First-principles data

compound & symmetry & method & vibrational entropy (50 K) [J/(mol K)] & vibrational entropy (100 K) [J/(mol K)] & vibrational entropy (200 K) [J/(mol K)] & vibrational entropy (298 K) [J/(mol K)] & vibrational entropy (600 K) [J/(mol K)] & vibrational entropy (1000 K) [J/(mol K)] \\
\hline
copper cobalt platinum sulfide (CuCoPtS4) & Imma & r2SCAN & 10.5 & 41.3 & 112.0 & 168.7 & 281.4 & 368.9 \\
cobalt iron aluminum oxide (CoFeAlO4) & P4122 & r²SCAN+U & 3.5 & 18.2 & 63.0 & 107.1 & 209.3 & 294.0 \\